DFT results

Nb2Se3(10-1)/Gd3Ga5O12(110) interface
functional: r²SCAN+rVV10
shortest distance across: 1.84 Å
interface dipole: 1.35 eV

β-W(110)/Ca3SnO(110) interface
functional: r²SCAN+rVV10
shortest distance across: 2.18 Å
interface dipole: 2.72 eV

β-W(100)/ZnO(10-10) interface
functional: r²SCAN+rVV10
shortest distance across: 1.88 Å
interface dipole: -0.15 eV

C2/m Ni3Sn4(100) on P4/nmm HfSiS(001)
functional: r²SCAN+rVV10
shortest distance across: 2.08 Å

VN(100)/AlAs(100) interface
functional: r²SCAN+rVV10
shortest distance across: 1.89 Å
interface dipole: -1.10 eV

In(001)/Lu2O3(100) interface
functional: r²SCAN+rVV10
shortest distance across: 2.16 Å
interface dipole: 2.28 eV

Fd-3m PrMg2(110) on F-43m BAs(110)
functional: r²SCAN+rVV10
shortest distance across: 2.45 Å
interface dipole: -1.66 eV

Os(10-10)/NbBO4(110) interface
functional: r²SCAN+rVV10
shortest distance across: 2.05 Å
interface dipole: -1.28 eV

Ag3Sn(100)/Bi2Te3(0001) interface
functional: r²SCAN+rVV10
shortest distance across: 2.92 Å

Ta3AlC2(0001)/Na2Se(111) interface
functional: r²SCAN+rVV10
shortest distance across: 2.70 Å
interface dipole: 3.46 eV

Zr3AlN(021)/tetragonal GeO2(110) interface
functional: r²SCAN+rVV10
shortest distance across: 1.84 Å
interface dipole: -1.56 eV

NiGe(001)/AlGa3N4(010) [wurtzite (11-20)] interface
functional: r²SCAN+rVV10
shortest distance across: 1.95 Å
interface dipole: -0.05 eV